Compound	Symmetry	Functional	Remark	Result
RhSrF6	P-1, no. 2	r2SCAN meta-GGA	-	unit cell volume 101.8 Å³; number of formula units Z 1; volume per atom 12.73 Å³
ScBi2Te3Cl3	R-3, no. 148	r2SCAN+rVV10	-	unit cell volume (hexagonal axes) 1731 Å³; number of atoms in the cell 54
cubic antiperovskite Ca3GeO	Pm-3m, no. 221	HSE06 hybrid DFT	-	unit cell volume 105.4 Å³; number of formula units Z 1
thorium monosilicide	Cmcm, no. 63	r2SCAN meta-GGA	-	unit cell volume 195.5 Å³; number of atoms in the cell 8
KSb3O5	P21/c, no. 14	r2SCAN meta-GGA	-	unit cell volume 686.9 Å³; number of atoms in the cell 36
Pb2SSe	P4/mmm, no. 123	PET-OMAD-S (machine-learned potential)	-	unit cell volume 108.4 Å³; number of formula units Z 1
Mg16Ca7GeF48	C2, no. 5	r2SCAN0	-	unit cell volume 1855 Å³; number of atoms in the cell 144
AgMo3	Cmmm, no. 65	PET-OMAD-S (machine-learned potential)	-	unit cell volume (Z = 2) 124.8 Å³; volume per atom 15.60 Å³
BiZnBaH	P3m1, no. 156	PET-OMAD-S+D3(BJ) (machine-learned potential)	-	unit cell volume 89.92 Å³; number of atoms in the cell 4
Ta6RhSb	P-4m2	r2SCAN meta-GGA	-	unit cell volume 282.7 Å³; number of atoms in the cell 16
Cu4RhSc	F-43m, no. 216	SCAN	-	unit cell volume 315.1 Å³; number of atoms in the cell 24
NbScSi2	Amm2, no. 38	PET-OMat-S (machine-learned potential)	-	unit cell volume 136.3 Å³; number of atoms in the cell 8
PdPtSi	P4/nmm, no. 129	HSE06 hybrid DFT	-	unit cell volume 86.52 Å³; number of formula units Z 2
Ga3Cu3Pd	P63/m, no. 176	r2SCAN meta-GGA	-	unit cell volume (Z = 2) 188.7 Å³
Ir2BiO7	C2/c, no. 15	r2SCAN+rVV10	-	unit cell volume (40 atoms) 480.8 Å³; volume per atom 12.02 Å³
VCoGa8	Fd-3m	r2SCAN meta-GGA	-	unit cell volume (Z = 8) 1417 Å³; volume per atom 17.71 Å³
CdSnGe2N4	Cm, no. 8	DFT (PBEsol)	-	unit cell volume 215.8 Å³; number of atoms in the cell 16
GaZn2LaAs	P4/nmm, no. 129	PET-OMat-S (machine-learned potential)	-	unit cell volume (Z = 2) 205.6 Å³
magnesium arsenide	Fdd2, no. 43	r2SCAN+rVV10	-	unit cell volume 915.2 Å³; number of formula units Z 8
ULi2F6	P31m, no. 157	r2SCAN+U	-	unit cell volume 99.18 Å³; number of formula units Z 1
CuPrGe2	Cmcm, no. 63	r2SCAN meta-GGA	-	unit cell volume 312.8 Å³; number of formula units Z 4; volume per atom 19.55 Å³
HgCd2Mg3Te6	Cm, no. 8	PET-OMat-S+D3(BJ) (machine-learned potential)	-	unit cell volume 814.4 Å³; number of formula units Z 2
indium phosphide	P4/nmm, no. 129	PBE+D3(BJ)	-	unit cell volume 84.97 Å³; number of atoms in the cell 4
Li4GeS4	Pnma	SCAN	-	unit cell volume (Z = 4) 667.1 Å³
CoSn4	I41/acd	r2SCAN+rVV10	-	unit cell volume (40 atoms) 881.2 Å³
K6OTe2	Fm-3m, no. 225	r2SCAN meta-GGA	-	unit cell volume (36 atoms) 1217 Å³
Heusler-type trimanganese silicide	-	DFT (PBEsol)	doubtful	unit cell volume 172.4 Å³; number of atoms in the cell 16
Sn2Ge5C	R3m, no. 160	HSE06 hybrid DFT	-	unit cell volume (hexagonal axes, 24 atoms) 522.5 Å³
tetragonal Heusler SnFeRh2	-	DFT (PBE)	-	unit cell volume 121.9 Å³; number of atoms in the cell 8
Cu2RuW	Amm2, no. 38	r2SCAN meta-GGA	-	unit cell volume (Z = 4) 210.6 Å³; volume per atom 13.17 Å³
Si3C5	P-43m	DFT (PBE)	-	unit cell volume (8 atoms) 74.12 Å³; volume per atom 9.266 Å³
Y3LaP4	C2/m, no. 12	r2SCAN+rVV10	-	unit cell volume 766.1 Å³; number of atoms in the cell 32